At the r2SCAN meta-GGA level, SnVHf₄ in C2/c shows an energy above hull of 115 meV/atom, a cohesive energy of 5.65 eV/atom, a states at Fermi level of 0.99 per eV per atom, an unenhanced Sommerfeld coefficient of 14.04 mJ/(mol K²), a density of 11.48 g/cm³ and a formation energy with spin-orbit coupling of -0.093 eV/atom. According to r2SCAN meta-GGA, NpCrNa₂O₆ in P2₁/c has an energy above hull of 87 meV/atom, a cohesive energy of 5.17 eV/atom, a states at Fermi level of 0.03 per eV per atom, an unenhanced Sommerfeld coefficient of 0.7 mJ/(mol K²), a density of 6.14 g/cm³ and a formation energy with spin-orbit coupling of -2.497 eV/atom. At the r2SCAN meta-GGA level, NiRh3B3 in R-3 shows an energy above hull of 45 meV/atom, a cohesive energy of 5.99 eV/atom, a states at Fermi level of 0.31 per eV per atom, an unenhanced Sommerfeld coefficient of 5.18 mJ/(mol K²) and a density of 9.19 g/cm³. At the r2SCAN+U level, NiBa₂SbO₆ in Fm3̄m shows an energy above hull of 66 meV/atom, a states at Fermi level of 0.52 per eV per atom, an unenhanced Sommerfeld coefficient of 12.3 mJ/(mol K²), a density of 6.89 g/cm³ and a formation energy with spin-orbit coupling of -2.159 eV/atom. At the r2SCAN+rVV10 level, Cs4U3PuS8 in R-3m shows an energy above hull of 0.0 meV/atom, a cohesive energy of 4.91 eV/atom, a states at Fermi level of 0.18 per eV per atom, an unenhanced Sommerfeld coefficient of 6.6 mJ/(mol K²) and a density of 6.03 g/cm³. At the r2SCAN meta-GGA level, RuLa₃C₃ in Cmcm shows an energy above hull of 114 meV/atom, a cohesive energy of 6.09 eV/atom, a states at Fermi level of 0.55 per eV per atom, an unenhanced Sommerfeld coefficient of 9.10 mJ/(mol K²) and a density of 6.79 g/cm³. According to r2SCAN meta-GGA, Au₃MgBa₃ in C2/m has an energy above hull of 18 meV/atom, a cohesive energy of 3.27 eV/atom, a states at Fermi level of 0.66 per eV per atom, an unenhanced Sommerfeld coefficient of 10.85 mJ/(mol K²), a density of 7.58 g/cm³ and a formation energy with spin-orbit coupling of -0.684 eV/atom. At the r2SCAN meta-GGA level, Zn₄AuMg₅ in P4/mmm shows an energy above hull of 90 meV/atom, a cohesive energy of 1.97 eV/atom, a states at Fermi level of 0.29 per eV per atom, an unenhanced Sommerfeld coefficient of 6.9 mJ/(mol K²), a density of 5.54 g/cm³ and a formation energy with spin-orbit coupling of -0.185 eV/atom.